Calculated properties

Within r²SCAN+U, NaV(SO4)2 (space group #12) is found to have a lattice vibrational entropy at 50 K of 17 J/(mol K), a lattice vibrational entropy at 100 K of 59 J/(mol K), a lattice vibrational entropy at 200 K of 142 J/(mol K), a lattice vibrational entropy at 298 K of 211 J/(mol K), a lattice vibrational entropy at 600 K of 371 J/(mol K) and a lattice vibrational entropy at 1000 K of 509 J/(mol K). Within DFT (r2SCAN), CuAlSeS (space group #24) is found to have a lattice vibrational entropy at 50 K of 13.2 J/(mol K), a lattice vibrational entropy at 100 K of 40.0 J/(mol K), a lattice vibrational entropy at 200 K of 86.0 J/(mol K), a lattice vibrational entropy at 298 K of 119.6 J/(mol K), a lattice vibrational entropy at 600 K of 185.2 J/(mol K) and a lattice vibrational entropy at 1000 K of 235.2 J/(mol K). Within DFT (r2SCAN), Sr6HfO8 (space group #225) is found to have a lattice vibrational entropy at 50 K of 28 J/(mol K), a lattice vibrational entropy at 100 K of 104 J/(mol K), a lattice vibrational entropy at 200 K of 258 J/(mol K), a lattice vibrational entropy at 298 K of 380 J/(mol K), a lattice vibrational entropy at 600 K of 620 J/(mol K) and a lattice vibrational entropy at 1000 K of 807 J/(mol K). C4H4O4N2 (space group #14) was studied in r²SCAN+rVV10, where its lattice vibrational entropy at 50 K equals 29 J/(mol K), its lattice vibrational entropy at 100 K equals 73 J/(mol K), its lattice vibrational entropy at 200 K equals 140 J/(mol K), its lattice vibrational entropy at 298 K equals 193 J/(mol K), its lattice vibrational entropy at 600 K equals 329 J/(mol K) and its lattice vibrational entropy at 1000 K equals 462 J/(mol K).